Calculated properties

When Ta3W2Pt5 (P4/mmm) is calculated with PBE, the volume of the unit cell is 159.9 Å³ and the number of atoms in the cell is 10. When Fr2NbSeI5 (I4mm) is calculated with r²SCAN+D3(BJ)-ATM, the volume of the unit cell (18 atoms) is 764.7 Å³. When CsNaS (P42/mmc) is calculated with AM05, the volume of the unit cell (Z = 2) is 219.1 Å³ and the volume per atom is 36.52 Å³. When Cr3B4 (Immm) is calculated with r2SCAN, the volume of the unit cell (14 atoms) is 114.8 Å³. We ran r²SCAN+rVV10 on K2Zr2O5 (Pnna) and found that its volume of the unit cell is 544.3 Å³ and its number of atoms in the cell is 36. We ran HSE06 on LaHgGa (P63/mmc) and found that its volume of the unit cell is 153.2 Å³ and its number of atoms in the cell is 6. We ran r²SCAN+rVV10 on Y3Se4 (C2/m) and found that its volume of the unit cell is 376.3 Å³, its number of formula units Z is 2 and its volume per atom is 26.88 Å³. We ran r2SCAN on Y3ScGa4O12 (Ia-3) and found that its volume of the unit cell (Z = 8) is 1898 Å³. When MnFe8Pd3 (Pmmm) is calculated with HSE06, the volume of the unit cell (12 atoms) is 167.8 Å³. We ran r2SCAN on InGa3Te4 (P63mc) and found that its volume of the unit cell is 531.2 Å³ and its number of formula units Z is 2. When Mg3TeSe2 (Cmc21) is calculated with r²SCAN+rVV10, the volume of the unit cell is 679.2 Å³, the number of formula units Z is 4 and the volume per atom is 28.30 Å³. When Sc4Ru3Pd (I4/mmm) is calculated with PET-MAD-S 1.6 (machine-learned potential), the volume of the unit cell (32 atoms) is 530.5 Å³ and the volume per atom is 16.58 Å³.